## Ag2PoI4 in No. 87
r2SCAN+SOC results
VB spin splitting: 0.00 meV
VB spin-splitting coefficient α: 0.00 eV Å
conduction-electron spin splitting: 0.00 meV
conduction band spin splitting parameter αc: 0.00 eV Å

## TlCoUS3 in No. 63
r2SCAN results
root-mean-square displacement of Tl along one axis at 298 K: 0.218 Å
root-mean-square displacement of Co along one axis at 298 K: 0.108 Å
root-mean-square displacement of U along one axis at 298 K: 0.091 Å
root-mean-square displacement of S along one axis at 298 K: 0.105 Å

## CaScPt2 in No. 123
r2SCAN results
average interband dielectric loss factor ε″ over the 800–2500 nm band: 27

## YbSnBr4 in No. 10
r2SCAN+rVV10 shifted to the HSE06 gap results
computed excess of the optical onset over the energy gap: 0.09 eV
threshold energy for direct absorption of 10 per micrometer: 3.00 eV
589 nm absorption coefficient due to k-conserving transitions: 0.00 per μm
limiting efficiency of a 0.5-micrometre-thick solar cell based on the direct absorption spectrum: 16.5 %

## Y5NbN6 in No. 12
r2SCAN results
maximum ρλ over the transport axes: 19.6 ×10⁻¹⁶ Ω m²

## MnSeO5 in No. 15
OFR2 results
remark: doubtful: the gap is so narrow that the bands may be crossed or inverted
computed band gap: 0.02 eV

## CaSbAsO6 in No. 149
revTPSS results
atomic volume: 12.7 Å³/atom

## YAgAs2 in No. 139
r2SCAN results
lightness in the CIE L*a*b* color space: 73
CIELAB red-green coordinate a*: 3
b* (CIELAB color): 2
CIELAB chroma C*: 3

## R32 Ni3Se2(10-11) on P63/mmc WSe2(0001)
r2SCAN+rVV10 results
remark: this method failed a lab check: work of separation
separation work: 0.387 J m-2

## Sr2(O2)F2 in C2/m, (11-1) surface, ending in F over O, from the bulk band edges
HSE06 results
CBM depth below vacuum: 0.54 eV

## Ca(001) bonded to VB(111) (CrB structure)
r2SCAN+rVV10 results
ideal work of separation (W_sep): 2.08 J m-2
adhesion energy Wad (capped at twice the metal's surface energy): 1.10 J m-2
equilibrium wetting angle θeq: 0 °
metal–substrate distance: 2.12 Å

## La6IrO12 in No. 148, ε_[0001] = +0.8%, uniaxial
HSE06 results
computed band gap: 2.28 eV

## NaDyS2 in No. 166, temperature: 300 K
r2SCAN results
lattice heat conductivity: 4.2 W/(m·K)
lattice thermal conductivity without isotope scattering: 4.2 W/(m·K)
lattice thermal conductivity of a polycrystal with 100 nm grains: 3.0 W/(m·K)
lattice thermal diffusivity: 2.5 mm²/s
volumetric specific heat at constant volume: 1.71 MJ/(m³ K)
heat-capacity-weighted phonon–phonon linewidth in per cent of frequency: 2.1

## TlSbTeO6 in No. 149, +2% biaxial strain parallel to (0001)
HSE06 results
computed band gap: 2.43 eV

## FeCo5Ni12 in Cmmm, neutral Co vacancy (site 2 of 3), 36-atom cell, from the pure elements
MACE-MPA-0 (machine-learned potential) results
formation energy: 1.62 eV

## BaZnS2 in No. 62, negative charge carriers (e⁻)
r2SCAN+SOC results
max. power factor/τ (Seebeck magnitude ≥ 100 μV/K, T = 300 K): 3.2 ×10¹⁰ W/(m K² s)
max. power factor/τ (Seebeck magnitude ≥ 100 μV/K, T = 600 K): 9.6 ×10¹⁰ W/(m K² s)
max. power factor/τ (Seebeck magnitude ≥ 100 μV/K, T = 900 K): 23 ×10¹⁰ W/(m K² s)

## TiS3 in No. 11, N-for-S substitution (NS), 2e (0.62, 0.25, 0.83)
r2SCAN+rVV10 with HSE06 band edges results
zero-phonon energy for electron capture at a centre of charge 0: 0.61 eV
lattice reorganization energy λ (e⁻ capture, initial q = 0): 0.31 eV
mean phonon energy ħω for electron capture at q = 0: 42 meV
S (Huang–Rhys, lower bound) for e⁻ capture at q = 0: 7.3
classical NMP barrier (e⁻ capture, initial charge state 0): 0.08 eV

## Li3AuZn in No. 15
PET-OMat-S (machine-learned potential) results
B0: 39 GPa

## K2PO2N in No. 63
r2SCAN results
atomic volume: 15.9 Å³/atom

## KPuO2 in No. 194
r2SCAN results
in-plane (ab) hole effective mass: 1.0 m_0
mh* (∥ c): 31 m_0

## CuMgGaSe3 in No. 8
r2SCAN+rVV10 with independent particles and HSE06's gap results
spread of the absorption onset energy E_onset between polarisations: 0.44 eV
high-frequency dielectric constant ε∞ in the independent-particle approximation: 6.56
photovoltaic efficiency limit for an absorber thickness of 500 nm: 28.4 %
α(589 nm): 6.06 per μm

## Cu2MgSn3S8 in No. 166, temperature: 300 K
r2SCAN results
lattice thermal conductivity κL in the a direction: 2.0 W/(m·K)
κ_lat (b axis): 2.0 W/(m·K)
lattice part of the thermal conductivity along c: 1.7 W/(m·K)

## Cd2UO5(100) surface in No. 15, outermost layer O, subsurface Cd
r2SCAN results
computed Eg(surface): 2.06 eV

## MgGa2SiN4 in No. 121, hole carriers
HSE06+SOC results
Seebeck coefficient at 600 K and a carrier concentration of 1e+18 cm⁻³: 762 μV/K
Seebeck coefficient at 600 K and a carrier concentration of 1e+19 cm⁻³: 565 μV/K
Seebeck coefficient at 600 K and a carrier concentration of 1e+20 cm⁻³: 373 μV/K
Seebeck coefficient at 600 K and a carrier concentration of 1e+21 cm⁻³: 213 μV/K

## Ba3CoO6 in No. 12, same cell size and shape as Ba3IrO6
PBEsol+SOC results
DOS within ~0.2 eV of EF: 0.700 states/eV per atom
maximum local spin moment: 1.502 μ_B
largest orbital moment magnitude on any atom: 0.038 μ_B

## RuPt in P4/nmm, (110) surface, 7.6 Å film
BEEF-vdW results
E_vac − EF: 5.46 eV

## NiFe2Br6Cl2 in P-3
r2SCAN+U+rVV10 results
local magnetic moment on Ni: -1.58 μ_B
local magnetic moment on Fe: 3.78 μ_B
local magnetic moment on Br: 0.09 μ_B
local magnetic moment on Cl: 0.20 μ_B

## Hf2Ti2SnS10 in No. 12, +0.8% biaxial strain parallel to (100)
r2SCAN+D3(BJ) results
remark: doubtful
electron band mass: 0.76 m_0

## Ca3PtGa3Ge2 in No. 189
r2SCAN results
electric field gradient Vzz at Ca: -0.79 ×10²¹ V/m²
electric field gradient asymmetry η at the calcium nucleus: 0.40
absolute value of eQV_zz/h at the calcium nucleus: 0.782 MHz
highest NQR transition frequency for Ca: 0.165 MHz
electric field gradient Vzz at Ga: -6.84 ×10²¹ V/m²
electric field gradient asymmetry η at the gallium nucleus: 0.33

## cubic MgAu(100) deposited on rhombohedral Sb2Te3(0001)
r2SCAN+rVV10 results
remark: this method failed a lab check: work of separation
separation work: 0.96 J m-2

## Pd2PtTe6 in No. 12
r2SCAN+rVV10 results
ε2 at 3 eV excluding the intraband (Drude) term: 9.8
ε2 at 5 eV excluding the intraband (Drude) term: 5.4

## amorphous As0.39Te0.28Ge0.18Se0.15
r2SCAN+rVV10 results
remark: a learned potential made the glass
ρ: 4.98 g/cm³